First-principles data

[PET-OMAD-S (machine-learned potential)] SnF₂ in Fm3̄m, #225: unit-cell volume (12 atoms) = 195.2 Å³
[SCAN+rVV10] Mg₂ZnO₃ in P6̄m2, #187: unit-cell volume = 131.6 Å³, number of formula units Z = 2, volume per atom = 10.96 Å³
[DFT-PBEsol] IrPdSi₂ in Pmm2, #25: unit-cell volume = 54.60 Å³, number of formula units Z = 1
[DFT-r2SCAN] Y₂ScMg₂Ga in P4/mmm, #123: unit-cell volume = 146.6 Å³, number of formula units Z = 1